DFT results

PtSi (platinum monosilicide) (F-43m, No. 216) | GGA-PBEsol | conventional cell volume (Z = 4) 155.1 Å³ | volume per atom 19.39 Å³
Ge1 O1 Zr3 (Cmcm, No. 63) | r²SCAN | volume of the unit cell (Z = 4) 335.8 Å³ | volume per atom 16.79 Å³
Cu2 Hg1 S4 Sn1 (Fmm2, No. 42) | PET-OMat-S (machine-learned potential) | unit cell volume (32 atoms) 700.1 Å³
AgAuCu3In (P3m1) | HSEsol | volume of the unit cell (6 atoms) 88.40 Å³
B2 AgLa | PET-MAD-S 1.6 (machine-learned potential) | unit cell volume (2 atoms) 54.69 Å³
CaZn3O4 (Amm2) | GGA-PBE | conventional cell volume (Z = 2) 227.8 Å³
CsMgF3 (Pm-3m) | PET-MAD-S 1.6 (machine-learned potential) | cell volume V (5 atoms) 73.65 Å³
Ag1 Co1 (P-6m2, No. 187) | GGA-PBEsol | unit cell volume 27.78 Å³ | number of atoms in the cell 2
Cd2 Hg2 S5 Zn1 (Cm, No. 8) | r²SCAN | cell volume V 487.8 Å³ | number of formula units Z 2 | volume per atom 24.39 Å³
C1 Ge3 Si6 (R3m, No. 160) | GGA-PBEsol | conventional cell volume (hexagonal axes, 30 atoms) 563.1 Å³ | volume per atom 18.77 Å³
As4 Ga7 P2 Sb1 (R3m, No. 160) | r²SCAN | unit cell volume (hexagonal axes) 959.3 Å³ | number of atoms in the cell 42
C1 Dy1 K2 O7 P1 (P2_1/m, No. 11) | r²SCAN | unit cell volume (24 atoms) 398.4 Å³